Computed values

| crystal | symmetry | functional | result |
|---|---|---|---|
| AcAuZn | P63/mmc | DFT (r2SCAN) | electrons per atom (filled shells, Zn 3d) 9.9; band centre from the Fermi level (filled shells, Zn 3d) -7.61 eV |
| gadolinium yttrium oxide GdYO2 | #166 | DFT (r2SCAN) | electrons per atom (filled shells, Gd 5d) 1.8; band centre from the Fermi level (filled shells, Gd 5d) -2.28 eV; electrons per atom (filled shells, Gd 4f) 7.0; band centre from the Fermi level (filled shells, Gd 4f) -5.41 eV; electrons per atom (filled shells, Y 4d) 1.2; band centre from the Fermi level (filled shells, Y 4d) -5.45 eV |
| cadmium zinc selenide CdZnSe2 | #160 | r²SCAN+rVV10 | electrons per atom (filled shells, Cd 4d) 10; band centre from the valence band top (filled shells, Cd 4d) -7.98 eV; electrons per atom (filled shells, Zn 3d) 10; band centre from the valence band top (filled shells, Zn 3d) -6.49 eV; electrons per atom (filled shells, Se 4p) 5.2; band centre from the valence band top (filled shells, Se 4p) -2.35 eV |
| C16H18ClN3O2 | #2 | r²SCAN+rVV10 | electrons per atom (filled shells, N 2p) 3.2; band centre from the valence band top (filled shells, N 2p) -5.60 eV; electrons per atom (filled shells, Cl 3p) 5.7; band centre from the valence band top (filled shells, Cl 3p) -1.73 eV |
| cesium rubidium gadolinium telluride CsRbGd2Te4 | #187 | r²SCAN+rVV10 | electrons per atom (filled shells, Cs 5p) 6.0; band centre from the valence band top (filled shells, Cs 5p) -8.60 eV; electrons per atom (filled shells, Rb 4p) 6.0; band centre from the valence band top (filled shells, Rb 4p) -11.08 eV; electrons per atom (filled shells, Gd 5d) 1.8; electrons per atom (filled shells, Gd 4f) 7.1 |
| AgHI | #12 | r²SCAN+rVV10 | electrons per atom (filled shells, Ag 4d) 9.9; band centre from the valence band top (filled shells, Ag 4d) -3.14 eV; electrons per atom (filled shells, H 1s) 1.0; band centre from the valence band top (filled shells, H 1s) -5.06 eV; electrons per atom (filled shells, I 5p) 5.4; band centre from the valence band top (filled shells, I 5p) -2.10 eV |
| titanium gallium antimonide Ti6GaSb2 | #189 | DFT (r2SCAN) | electrons per atom (filled shells, Ti 3d) 3.0; band centre from the Fermi level (filled shells, Ti 3d) -1.37 eV; electrons per atom (filled shells, Ga 4s) 1.2; band centre from the Fermi level (filled shells, Ga 4s) -6.99 eV; electrons per atom (filled shells, Ga 4p) 2.8; band centre from the Fermi level (filled shells, Ga 4p) -2.32 eV |
| Sc8P3NSe3 | R-3m | DFT (r2SCAN) | electrons per atom (filled shells, Sc 3d) 1.8; band centre from the Fermi level (filled shells, Sc 3d) -2.77 eV; electrons per atom (filled shells, P 3p) 4.1; band centre from the Fermi level (filled shells, P 3p) -3.49 eV; electrons per atom (filled shells, N 2p) 4.3; band centre from the Fermi level (filled shells, N 2p) -4.25 eV |